Ge2HfTa2Ti in I4mm; PET-OMat-S (machine-learned potential); cell volume V (12 atoms) 214.8 Å³; volume per atom 17.90 Å³
Ge3IrLa in I4mm; LDA; cell volume V (10 atoms) 191.4 Å³
Au2SnTiTe4 in Fmm2; PET-MAD-S 1.6 (machine-learned potential); cell volume V 1049 Å³; number of formula units Z 4; volume per atom 32.80 Å³
Cu3InO6 in Cmmm; r2SCAN+U; cell volume V (20 atoms) 208.2 Å³; volume per atom 10.41 Å³
AuGa3Sc4 in Pmm2; r²SCAN; cell volume V (8 atoms) 158.0 Å³
NRuW2 in P-6m2; r²SCAN; cell volume V 50.06 Å³; number of formula units Z 1; volume per atom 12.51 Å³
HgMgS2 in P3m1; GGA-PBE; cell volume V (4 atoms) 99.91 Å³
Hf2InC MAX phase in P63/mmc; GGA-PBEsol; cell volume V (Z = 2) 137.8 Å³